Computed values

At the SCAN+rVV10 level, Al2PAs [R-3m, rhombohedral] shows a volume of the unit cell (hexagonal axes) of 533.8 Å³ and a number of formula units Z of 6.
At the SevenNet-l3i5 (machine-learned potential) level, MnNiAs2 [P-3m1, trigonal] (remark: not the ground state) shows a unit-cell volume (4 atoms) of 61.09 Å³.
At the r2SCAN level, TlBa2SbO6 [I4/m] shows a unit cell volume of 298.6 Å³ and a number of atoms in the cell of 20.
At the PBEsol level, VTaP2 [Imm2, orthorhombic] shows a unit cell volume (Z = 2) of 113.7 Å³.
According to r2SCAN, AgAuCuVTe4 [P222, orthorhombic] has a unit cell volume (Z = 1) of 236.0 Å³.
At the r2SCAN level, BaCaPb [Pnma, orthorhombic] shows a conventional cell volume of 466.7 Å³ and a number of formula units Z of 4.
At the r²SCAN+rVV10 level, La2CuSbS5 [Ima2] shows a unit-cell volume of 766.4 Å³ and a number of atoms in the cell of 36.
According to r2SCAN, FeRh2Zn [P4/mmm, tetragonal] has a unit cell volume of 53.24 Å³ and a number of formula units Z of 1.